Simulation summary

compound & space group & functional & result \\
\hline
C₁₀H₁₈O₄Pb & P1̄ & r2SCAN+rVV10 & nearest neighbours (H–C) 1.09 Å; nearest neighbours (C–O) 1.26 Å; nearest neighbours (Pb–O) 2.40 Å \\
La5Au2Ge2 & Cmce & r2SCAN & nearest neighbours (Ge–Ge) 2.98 Å; nearest neighbours (La–Au) 3.16 Å \\
Ba₈AuZn₂ & C2/m & r2SCAN & nearest neighbours (Ba–Zn) 3.35 Å; nearest neighbours (Ba–Au) 3.45 Å \\
BaIn₂Sb₂ & P6₃/mmc & r2SCAN+rVV10 & nearest neighbours (In–In) 2.79 Å; nearest neighbours (In–Sb) 2.90 Å; nearest neighbours (Ba–Sb) 3.48 Å \\
AgZr2(PO4)3 & R-3c & r2SCAN & nearest neighbours (P–O) 1.53 Å; nearest neighbours (Zr–O) 2.05 Å; nearest neighbours (Ag–O) 2.58 Å \\
CaGaAl & P4/nmm & r2SCAN & nearest neighbours (Ga–Al) 2.69 Å; nearest neighbours (Ca–Ga) 3.10 Å \\
ScZrFeNi & P4mm & r2SCAN & nearest neighbours (Zr–Fe) 2.69 Å; nearest neighbours (Zr–Ni) 2.76 Å; nearest neighbours (Sc–Fe) 2.78 Å \\
YMnTe₃ & P2₁/m & r2SCAN+rVV10 & nearest neighbours (Mn–Te) 2.70 Å; nearest neighbours (Y–Te) 3.07 Å \\
Eu₂Pt₇ & P6₃/mmc & r2SCAN & nearest neighbours (Pt–Pt) 2.69 Å; nearest neighbours (Eu–Pt) 3.10 Å \\
NiPd₆Ag₂ & Fmmm & r2SCAN & nearest neighbours (Pd–Ag) 2.73 Å; nearest neighbours (Ni–Pd) 2.74 Å \\
C17H14F3N3O2S & P-1 & r2SCAN+rVV10 & nearest neighbours (H–N) 1.02 Å; nearest neighbours (C–H) 1.08 Å; nearest neighbours (C–N) 1.33 Å; nearest neighbours (C–F) 1.35 Å; nearest neighbours (N–N) 1.35 Å; nearest neighbours (C–C) 1.38 Å \\
K₂TlTe₂ & Ibam & r2SCAN+rVV10 & nearest neighbours (Tl–Te) 3.05 Å; nearest neighbours (K–Te) 3.48 Å \\
Ac₂ZrN₂S₂ & I4/mmm & r2SCAN & nearest neighbours (Zr–N) 2.17 Å; nearest neighbours (Zr–S) 2.66 Å; nearest neighbours (Ac–N) 2.84 Å \\
LuNbB₄ & P6/mmm & r2SCAN & nearest neighbours (B–B) 1.81 Å; nearest neighbours (Nb–B) 2.46 Å; nearest neighbours (Lu–B) 2.59 Å \\
ZrSn(PO₄)₂ & C2/m & r2SCAN & nearest neighbours (P–O) 1.50 Å; nearest neighbours (Zr–O) 2.03 Å; nearest neighbours (Sn–O) 2.46 Å \\
Sr2TaMoO6 & I4/m & r2SCAN+U & nearest neighbours (Ta–O) 1.98 Å; nearest neighbours (Mo–O) 2.10 Å; nearest neighbours (Sr–O) 2.61 Å \\